Au$_2$SbS$_2$ (C2/m, #12)
functional: r2SCAN+rVV10
vib. entropy (50 K): 52.5 J/(mol K)
vib. entropy (100 K): 99.0 J/(mol K)
vib. entropy (200 K): 164.5 J/(mol K)
vib. entropy (298 K): 208.5 J/(mol K)
vib. entropy (600 K): 292.5 J/(mol K)
vib. entropy (1000 K): 355.0 J/(mol K)

MgZrNiRh (F$\bar{4}$3m, #216)
functional: r²SCAN
energy above hull (E$_{hull}$): 59 meV/atom
E$_{coh}$ per atom: 4.91 eV per atom
N(E$_F$): 0.64 per eV per atom
unenhanced Sommerfeld coefficient γ: 6.04 mJ/(mol K²)
volumetric mass density: 7.34 g/cm³